Calculated properties

Formula, Method, RPA underbinding in the cohesive energy [eV atom⁻¹]
rock-salt calcium sulfide, derived from diffusion Monte Carlo on cohesion (with LDA's fixed nodes) and from the RPA on formation and cohesion (on r2SCAN's orbitals), 0.26